First-principles data

## B6P5As (space group Cm)
BEEF-vdW results
remark: doubtful
electron effective mass: 0.32 m0

## Ga4InSb5 (space group Imm2)
HSE results
electron effective mass: 0.03 m0

## C22H24N2O6 (space group P-1)
r²SCAN+rVV10 results
electron effective mass: 5.70 m0

## MgZn4O5 (space group I-4)
GGA-PBEsol results
electron effective mass: 0.19 m0

## C18H13Br (space group P-1)
r²SCAN+rVV10 results
electron effective mass: 2.60 m0

## CsK2SrCl5 (space group Immm)
r²SCAN+rVV10 results
electron effective mass: 0.48 m0

## Rb3BiF6 (space group R3)
SCAN+rVV10 results
electron effective mass: 1.98 m0

## AlCrUO6 (space group P-31c)
r²SCAN+U results
electron effective mass: 50.00 m0

## Sr3Mn2NbO9 (space group P-3m1)
r²SCAN+U results
electron effective mass: 0.88 m0

## Ba2CrO5 (space group I4mm)
r²SCAN results
electron effective mass: 2.90 m0

## K2Sc2TiS6 (space group C2/m)
r²SCAN results
electron effective mass: 1.70 m0

## KHgTlSe (space group F-43m)
r²SCAN+rVV10 results
electron effective mass: 0.38 m0